compound  space group  method  remark  result
O5 Ta2  No. 12  MACE-MPA-0 (machine-learned potential)  doubtful: it relaxed to a cell whose proportions differ from the given one's by over 8%  volume of the unit cell (14 atoms) 263.7 Å³
Ba3CaP2Cl2  Cm  r2SCAN+rVV10  -  volume of the unit cell 517.4 Å³; number of formula units Z 2